DFT results

In2GaAl2As5 (space group R3m) by DFT-PBEsol (remark: without LO-TO splitting) -> highest Γ-point phonon frequency 363 1/cm
Cs$_2$UO$_9$P$_2$ (space group Pmmn), H in an interstitial position by r²SCAN with HSE06 band edges -> E(+/0) - E$_{VBM}$ 2.95 eV, E$_{CBM}$ - E(+/0) 1.41 eV